First-principles data

formula	space group	case	functional	remark	result
strontium metaphosphate	P21/c, monoclinic	electron transport	HSE06 with spin–orbit coupling	-	thermopower S with 1e+18 carriers/cm³ at 600 K -496 uV/K; thermopower S with 1e+19 carriers/cm³ at 600 K -300 uV/K; thermopower S with 1e+20 carriers/cm³ at 600 K -128 uV/K
AgInF4	P21/c	electrons	r2SCAN with spin–orbit coupling	-	thermopower S with 1e+18 carriers/cm³ at 600 K -487 uV/K; thermopower S with 1e+19 carriers/cm³ at 600 K -291 uV/K; thermopower S with 1e+20 carriers/cm³ at 600 K -118 uV/K
La6UO12	R-3	holes	r2SCAN with spin–orbit coupling	The holes are so heavy that they may hop rather than move in bands, which the calculation assumes	thermopower S with 1e+18 carriers/cm³ at 600 K 837 uV/K; thermopower S with 1e+19 carriers/cm³ at 600 K 639 uV/K; thermopower S with 1e+20 carriers/cm³ at 600 K 440 uV/K; thermopower S with 1e+21 carriers/cm³ at 600 K 239 uV/K
BaAg2SnSe2S2	C2	electrons	r2SCAN with spin–orbit coupling	The undoped crystal's own electrons and holes change the coefficient by 10 μV/K or more up to 10¹⁸ per cm³ at 900 K, and the second set's often at heavier doping and lower temperature too. Those values hang on the gap, and on giving electrons and holes the same relaxation time. r2SCAN usually makes a gap too narrow. HSE06 gives these bands a gap of 1.14 eV	thermopower S with 1e+18 carriers/cm³ at 600 K -432 uV/K; thermopower S with 1e+19 carriers/cm³ at 600 K -242 uV/K; thermopower S with 1e+20 carriers/cm³ at 600 K -92 uV/K; thermopower S with 1e+21 carriers/cm³ at 600 K -60 uV/K
SrGaAlSe4	P4/nbm, tetragonal	electron transport	HSE06 with spin–orbit coupling	-	thermopower S with 1e+18 carriers/cm³ at 600 K -449 uV/K; thermopower S with 1e+19 carriers/cm³ at 600 K -256 uV/K; thermopower S with 1e+20 carriers/cm³ at 600 K -105 uV/K
Be(OH)2	P212121	electrons	r2SCAN with spin–orbit coupling	-	thermopower S with 1e+18 carriers/cm³ at 600 K -503 uV/K; thermopower S with 1e+19 carriers/cm³ at 600 K -307 uV/K; thermopower S with 1e+20 carriers/cm³ at 600 K -131 uV/K
scandium metaphosphate	Cc, monoclinic	electron transport	HSE06 with spin–orbit coupling	The electrons are so heavy that they may hop rather than move in bands, which the calculation assumes	thermopower S with 1e+18 carriers/cm³ at 600 K -769 uV/K; thermopower S with 1e+19 carriers/cm³ at 600 K -570 uV/K; thermopower S with 1e+20 carriers/cm³ at 600 K -372 uV/K; thermopower S with 1e+21 carriers/cm³ at 600 K -177 uV/K
cubic Zn2Ti3O8	-	p-type carriers	r2SCAN with spin–orbit coupling	-	thermopower S with 1e+18 carriers/cm³ at 600 K 785 uV/K; thermopower S with 1e+19 carriers/cm³ at 600 K 587 uV/K; thermopower S with 1e+20 carriers/cm³ at 600 K 389 uV/K; thermopower S with 1e+21 carriers/cm³ at 600 K 193 uV/K
Li2Ti3O7	P21/m	holes	r2SCAN with spin–orbit coupling	The holes are so heavy that they may hop rather than move in bands, which the calculation assumes	thermopower S with 1e+18 carriers/cm³ at 600 K 829 uV/K; thermopower S with 1e+19 carriers/cm³ at 600 K 630 uV/K; thermopower S with 1e+20 carriers/cm³ at 600 K 432 uV/K; thermopower S with 1e+21 carriers/cm³ at 600 K 234 uV/K
Ti3TeO8	P1, triclinic	p-type carriers	r2SCAN with spin–orbit coupling	The holes are so heavy that they may hop rather than move in bands, which the calculation assumes	thermopower S with 1e+18 carriers/cm³ at 600 K 766 uV/K; thermopower S with 1e+19 carriers/cm³ at 600 K 568 uV/K; thermopower S with 1e+20 carriers/cm³ at 600 K 369 uV/K; thermopower S with 1e+21 carriers/cm³ at 600 K 167 uV/K
CaAgInF6	P42nm, tetragonal	p-type carriers	HSE06 with spin–orbit coupling	-	thermopower S with 1e+18 carriers/cm³ at 600 K 822 uV/K; thermopower S with 1e+19 carriers/cm³ at 600 K 624 uV/K; thermopower S with 1e+20 carriers/cm³ at 600 K 425 uV/K; thermopower S with 1e+21 carriers/cm³ at 600 K 221 uV/K
Rb2Te5	C2/m, monoclinic	electron transport	r2SCAN with spin–orbit coupling	The undoped crystal's own electrons and holes change the coefficient by 10 μV/K or more up to 10¹⁸ per cm³ at 600 K and up to 10¹⁹ at 900 K, and the second set's often at heavier doping and lower temperature too. Those values hang on the gap, and on giving electrons and holes the same relaxation time. r2SCAN usually makes a gap too narrow. HSE06 gives these bands a gap of 0.76 eV	thermopower S with 1e+18 carriers/cm³ at 600 K -453 uV/K; thermopower S with 1e+19 carriers/cm³ at 600 K -432 uV/K; thermopower S with 1e+20 carriers/cm³ at 600 K -244 uV/K; thermopower S with 1e+21 carriers/cm³ at 600 K -74 uV/K
Cu2HgSiSe4	I-42m, tetragonal	electron transport	HSE06 with spin–orbit coupling	-	thermopower S with 1e+18 carriers/cm³ at 600 K -315 uV/K; thermopower S with 1e+19 carriers/cm³ at 600 K -143 uV/K; thermopower S with 1e+20 carriers/cm³ at 600 K -76 uV/K
geikielite (magnesium titanium trioxide)	R-3, rhombohedral	p-type carriers	HSE06 with spin–orbit coupling	-	thermopower S with 1e+18 carriers/cm³ at 600 K 870 uV/K; thermopower S with 1e+19 carriers/cm³ at 600 K 672 uV/K; thermopower S with 1e+20 carriers/cm³ at 600 K 474 uV/K; thermopower S with 1e+21 carriers/cm³ at 600 K 276 uV/K
MgZnSeS	P3m1, trigonal	electron transport	r2SCAN with spin–orbit coupling	-	thermopower S with 1e+18 carriers/cm³ at 600 K -368 uV/K; thermopower S with 1e+19 carriers/cm³ at 600 K -182 uV/K; thermopower S with 1e+20 carriers/cm³ at 600 K -57 uV/K
SrBiF5	C2/c, monoclinic	electron transport	r2SCAN with spin–orbit coupling	-	thermopower S with 1e+18 carriers/cm³ at 600 K -768 uV/K; thermopower S with 1e+19 carriers/cm³ at 600 K -569 uV/K; thermopower S with 1e+20 carriers/cm³ at 600 K -371 uV/K; thermopower S with 1e+21 carriers/cm³ at 600 K -175 uV/K
hexagonal trirubidium antimonide	-	electron transport	HSE06 with spin–orbit coupling	-	thermopower S with 1e+18 carriers/cm³ at 600 K -343 uV/K; thermopower S with 1e+19 carriers/cm³ at 600 K -171 uV/K; thermopower S with 1e+20 carriers/cm³ at 600 K -58 uV/K
AgHgSbSe2	P21/m, monoclinic	p-type carriers	r2SCAN with spin–orbit coupling	The undoped crystal's own electrons and holes change the coefficient by 10 μV/K or more up to 10¹⁸ per cm³ at 300 K, up to 10¹⁹ at 600 K and up to 10²⁰ at 900 K, and the second set's often at heavier doping and lower temperature too. Those values, of which some even have their sign reversed, hang on the gap, and on giving electrons and holes the same relaxation time. r2SCAN usually makes a gap too narrow. HSE06 gives these bands a gap of 0.33 eV	thermopower S with 1e+19 carriers/cm³ at 600 K 124 uV/K; thermopower S with 1e+20 carriers/cm³ at 600 K 186 uV/K; thermopower S with 1e+21 carriers/cm³ at 600 K 93 uV/K
Sr2LaBiO6	R-3, rhombohedral	electron transport	HSE06 with spin–orbit coupling	-	thermopower S with 1e+18 carriers/cm³ at 600 K -629 uV/K; thermopower S with 1e+19 carriers/cm³ at 600 K -432 uV/K; thermopower S with 1e+20 carriers/cm³ at 600 K -240 uV/K; thermopower S with 1e+21 carriers/cm³ at 600 K -92 uV/K
tetragonal dibarium magnesium disilicate	-	p-type carriers	r2SCAN with spin–orbit coupling	The holes are so heavy that they may hop rather than move in bands, which the calculation assumes	thermopower S with 1e+18 carriers/cm³ at 600 K 831 uV/K; thermopower S with 1e+19 carriers/cm³ at 600 K 632 uV/K; thermopower S with 1e+20 carriers/cm³ at 600 K 434 uV/K; thermopower S with 1e+21 carriers/cm³ at 600 K 235 uV/K
RbLu(SO4)2	P2/c, monoclinic	electron transport	HSE06 with spin–orbit coupling	-	thermopower S with 1e+18 carriers/cm³ at 600 K -496 uV/K; thermopower S with 1e+19 carriers/cm³ at 600 K -300 uV/K; thermopower S with 1e+20 carriers/cm³ at 600 K -114 uV/K; thermopower S with 1e+21 carriers/cm³ at 600 K -21 uV/K
magnesium tellurite	Pnma, orthorhombic	electron transport	r2SCAN with spin–orbit coupling	-	thermopower S with 1e+18 carriers/cm³ at 600 K -743 uV/K; thermopower S with 1e+19 carriers/cm³ at 600 K -545 uV/K; thermopower S with 1e+20 carriers/cm³ at 600 K -347 uV/K; thermopower S with 1e+21 carriers/cm³ at 600 K -153 uV/K
Li2ZnSn	Fm-3m, cubic	electron transport	r2SCAN with spin–orbit coupling	The undoped crystal's own electrons and holes change the coefficient by 10 μV/K or more up to 10²¹ per cm³ at 300 K, up to 10²¹ at 600 K and up to 10²¹ at 900 K, and the second set's often at heavier doping and lower temperature too. Those values, of which some even have their sign reversed, hang on the overlap, and on giving electrons and holes the same relaxation time. r2SCAN can close a real gap. HSE06 gives these bands no gap	thermopower S with 1e+18 carriers/cm³ at 600 K 5 uV/K; thermopower S with 1e+19 carriers/cm³ at 600 K 5 uV/K; thermopower S with 1e+20 carriers/cm³ at 600 K 5 uV/K; thermopower S with 1e+21 carriers/cm³ at 600 K 4 uV/K
Bi4Te3S3	R3m, rhombohedral	electron transport	HSE06 with spin–orbit coupling	-	thermopower S with 1e+20 carriers/cm³ at 600 K -77 uV/K
ZnAu2(CN)8·8H2O	P-1	electrons	r2SCAN with spin–orbit coupling	-	thermopower S with 1e+18 carriers/cm³ at 600 K -698 uV/K; thermopower S with 1e+19 carriers/cm³ at 600 K -500 uV/K; thermopower S with 1e+20 carriers/cm³ at 600 K -301 uV/K; thermopower S with 1e+21 carriers/cm³ at 600 K -99 uV/K
K4PbO4	P-1	electrons	HSE06 with spin–orbit coupling	-	thermopower S with 1e+18 carriers/cm³ at 600 K -506 uV/K; thermopower S with 1e+19 carriers/cm³ at 600 K -311 uV/K; thermopower S with 1e+20 carriers/cm³ at 600 K -134 uV/K
Zr3Sn2S8	C2/m, monoclinic	electron transport	HSE06 with spin–orbit coupling	-	thermopower S with 1e+18 carriers/cm³ at 600 K -577 uV/K; thermopower S with 1e+19 carriers/cm³ at 600 K -381 uV/K; thermopower S with 1e+20 carriers/cm³ at 600 K -207 uV/K; thermopower S with 1e+21 carriers/cm³ at 600 K -87 uV/K
zirconium(I) bromide	R-3m, rhombohedral	electron transport	HSE06 with spin–orbit coupling	-	thermopower S with 1e+18 carriers/cm³ at 600 K 14 uV/K; thermopower S with 1e+20 carriers/cm³ at 600 K -90 uV/K; thermopower S with 1e+21 carriers/cm³ at 600 K -189 uV/K
α-zirconium disulfate	-	p-type carriers	r2SCAN with spin–orbit coupling	The holes are so heavy that they may hop rather than move in bands, which the calculation assumes	thermopower S with 1e+18 carriers/cm³ at 600 K 835 uV/K; thermopower S with 1e+19 carriers/cm³ at 600 K 637 uV/K; thermopower S with 1e+20 carriers/cm³ at 600 K 438 uV/K; thermopower S with 1e+21 carriers/cm³ at 600 K 242 uV/K
β-bismuth orthotantalate	-	electron transport	HSE06 with spin–orbit coupling	-	thermopower S with 1e+18 carriers/cm³ at 600 K -714 uV/K; thermopower S with 1e+19 carriers/cm³ at 600 K -515 uV/K; thermopower S with 1e+20 carriers/cm³ at 600 K -317 uV/K; thermopower S with 1e+21 carriers/cm³ at 600 K -122 uV/K
ZnPdF6	R-3, rhombohedral	electron transport	r2SCAN with spin–orbit coupling	-	thermopower S with 1e+18 carriers/cm³ at 600 K -828 uV/K; thermopower S with 1e+19 carriers/cm³ at 600 K -630 uV/K; thermopower S with 1e+20 carriers/cm³ at 600 K -432 uV/K; thermopower S with 1e+21 carriers/cm³ at 600 K -234 uV/K
β-anhydrous magnesium chloride	P-3m1, trigonal	p-type carriers	HSE06 with spin–orbit coupling	-	thermopower S with 1e+18 carriers/cm³ at 600 K 688 uV/K; thermopower S with 1e+19 carriers/cm³ at 600 K 490 uV/K; thermopower S with 1e+20 carriers/cm³ at 600 K 295 uV/K; thermopower S with 1e+21 carriers/cm³ at 600 K 122 uV/K